Simulation summary

PET-OMAD-S (machine-learned potential) gives KNa7Se4 (space group #215) an orientation-averaged linear thermal expansion coefficient α_L(300 K) of 30.48 10⁻⁶/K, a macroscopic Grüneisen parameter at 300 K of 1.441, a constant-pressure heat capacity at 300 K of 300.4 J/(mol K) and an absolute entropy at 298.15 K of 468.4 J/(mol K). PBEsol+DMFT predicts that NbTiC (space group #129) has a Sommerfeld coefficient of 5.181 mJ/(mol K²). PET-MAD, harmonic, on a structure that the potential relaxed and DFT didn't gives SrC3 (space group #12) a MLIP ratio of the top to the bottom of the first phonon gap (1 if gapless) of 1.5, a vibrational zero-point energy calculated with a machine learning force field of 92.5 meV per atom and a vibrational entropy at 298 K from a machine-learning potential of 85.6 J/(mol K). r2SCAN predicts that MnAu4Al (space group #12) has a ΔE_hull of 0.0 meV per atom, a cohesive energy of 3.73 eV per atom, an electronic DOS g(E_F) of 0.25 per eV per atom, a γ_band of 3.48 mJ/(mol K²), a volumetric mass density of 14.52 g/cm3 and a DFT+SOC formation energy of -0.329 eV per atom. r2SCAN predicts that Mg3NbRh4 (space group I4/mmm) has a ΔE_hull of 0.0 meV per atom, a cohesive energy of 4.78 eV per atom, an electronic DOS g(E_F) of 0.29 per eV per atom, a γ_band of 5.44 mJ/(mol K²) and a volumetric mass density of 8.01 g/cm3. r2SCAN predicts that Sr2Pd3ZnGe4 (space group #115) has a ΔE_hull of 33 meV per atom, a cohesive energy of 3.92 eV per atom, an electronic DOS g(E_F) of 0.44 per eV per atom, a γ_band of 10.4 mJ/(mol K²) and a volumetric mass density of 7.12 g/cm3. r2SCAN predicts that Au6Ga2Al (space group #189) has a ΔE_hull of 95 meV per atom, a cohesive energy of 3.43 eV per atom, an electronic DOS g(E_F) of 0.28 per eV per atom, a γ_band of 5.94 mJ/(mol K²), a volumetric mass density of 14.23 g/cm3 and a DFT+SOC formation energy of -0.123 eV per atom. r2SCAN predicts that amorphous Fe66B24Si10 (remark: a learned potential made the glass) has a S_vib(300 K) of 2.73 k_B per atom and a zero-point vibrational energy of 54.2 meV per atom.